HSE06 hybrid DFT gives TiPtCoCu (P2$_1$/m) a N(E) within ~0.4 eV of E$_F$ of 0.293 states/eV per atom.

HSE06 hybrid DFT predicts that Ta8Ni3Pt (I4122) has a N(E) within ~0.4 eV of E$_F$ of 0.639 states/eV per atom.

optB86b-vdW gives V2CSi (P63/mmc) a N(E) within ~0.4 eV of E$_F$ of 0.582 states/eV per atom.

HSE06 hybrid DFT predicts that the point defect $\mathrm{v_{Ir}}^{0}$ (site 2 of 3) in V$_2$Ru$_3$Ir$_3$ (Pm) (32-atom cell) has a N(E) within ~0.4 eV of E$_F$ of 0.680 states/eV per atom.

DFT (PBEsol) predicts that the point defect $\mathrm{S_{O}}$ in YbBi$_2$O$_4$I (P4/mmm) (1 in 16) (remark: doubtful: two programs disagree under PBEsol) has a N(E) within ~0.4 eV of E$_F$ of 1.977 states/eV per atom.

HSE06 hybrid DFT gives Ir$_3$Ge (I4/mcm) a N(E) within ~0.4 eV of E$_F$ of 0.407 states/eV per atom, a VRH shear modulus G of 138.4 GPa, a Young's modulus (Voigt–Reuss–Hill average) of 363.2 GPa, a c$_{11}$ of 502.2 GPa, a c$_{12}$ of 228.5 GPa and a c$_{13}$ of 226.7 GPa.

rVV10 predicts that P substituting for S in 2H-TaS2 (P63/mmc) (1 in 16) (remark: doubtful: the cells may differ in a second way, such as a distortion that only some of them made, so their differences needn't come from the stated change) has a N(E) within ~0.4 eV of E$_F$ of 0.652 states/eV per atom.

DFT (PBEsol) predicts that a neutral Sc vacancy (13-fold site) in Sc4NiIn3 (P4/mmm) (32-atom cell) has a N(E) within ~0.4 eV of E$_F$ of 0.694 states/eV per atom, a spin polarization near E$_F$ of 9.24 % and a maximum local spin moment of 0.358 μ_B.

MS0 gives Hf$_8$Ru$_3$Pd (P4/mmm) a N(E) within ~0.4 eV of E$_F$ of 0.836 states/eV per atom.

r2SCAN meta-GGA gives the point defect $\mathrm{Ag_{Cu}}$ (site 1 of 3) in PdCu$_5$ (Cmmm) (1 in 30) a N(E) within ~0.4 eV of E$_F$ of 0.293 states/eV per atom.

DFT (PBEsol) gives LuSe2 (P4/nmm) a N(E) within ~0.4 eV of E$_F$ of 0.148 states/eV per atom.

DFT (PBEsol) gives Lu$_3$MnFeSb$_3$O$_{14}$ (R$\bar{3}$m) (remark: not the ground state) a N(E) within ~0.4 eV of E$_F$ of 0.257 states/eV per atom, a spin polarization near E$_F$ of -14.10 % and a maximum local spin moment of 4.376 μ_B.

HSE06 hybrid DFT gives W2TiMoTe8 (Pmm2) a N(E) within ~0.4 eV of E$_F$ of 0.265 states/eV per atom.

optB86b-vdW predicts that ZrMo$_4$VN$_6$ (R3) has a N(E) within ~0.4 eV of E$_F$ of 0.586 states/eV per atom.

LAK gives NiCu$_3$ (I4/mmm) a N(E) within ~0.4 eV of E$_F$ of 0.442 states/eV per atom.

r2SCAN+SOC predicts that ScHfPd6 (P63/mmc) has a N(E) within ~0.4 eV of E$_F$ of 0.433 states/eV per atom.

DFT-LDA gives ScFeSi (P-62m) a N(E) within ~0.4 eV of E$_F$ of 0.703 states/eV per atom and a maximum local spin moment of 0.000 μ_B.

r2SCAN+D3(BJ) predicts that a neutral Zn vacancy in LaAg2Zn (R-3m) (32-atom cell) has a N(E) within ~0.4 eV of E$_F$ of 0.626 states/eV per atom.

optPBE-vdW predicts that Ti$_3$Co$_4$Zn (R$\bar{3}$m) has a N(E) within ~0.4 eV of E$_F$ of 0.743 states/eV per atom, a spin polarization near E$_F$ of 27.75 % and a maximum local spin moment of 0.699 μ_B.

r2SCAN+rVV10 gives Ti$_8$Fe$_6$IrRh (I4/mmm) (remark: doubtful) a N(E) within ~0.4 eV of E$_F$ of 0.545 states/eV per atom, a spin polarization near E$_F$ of 23.18 % and a maximum local spin moment of 1.392 μ_B.

HSE06 hybrid DFT gives Ba$_2$HgSn (P4/mmm) a N(E) within ~0.4 eV of E$_F$ of 0.440 states/eV per atom.

r2SCAN meta-GGA gives Sn8Ge7Si (P3m1) (+1.5% biaxial strain in the (11-20) plane, other dimensions held) a N(E) within ~0.4 eV of E$_F$ of 0.119 states/eV per atom, a strain-induced change in total energy of 4.747 meV per atom and a mean in-plane normal stress in the tension-positive convention of 1.857 GPa.

rSCAN gives the point defect $\mathrm{Hf_{Ti}}^{0}$ (next to 8 Ge and 4 Ti) in ordered Hf$_{0.25}$Ti$_{0.75}$Ge (Pmmm) (32-atom cell) a N(E) within ~0.4 eV of E$_F$ of 0.477 states/eV per atom.

HLE17 predicts that the point defect $\mathrm{W_{Au}}$ in fcc gold (1 in 27) has a N(E) within ~0.4 eV of E$_F$ of 0.439 states/eV per atom.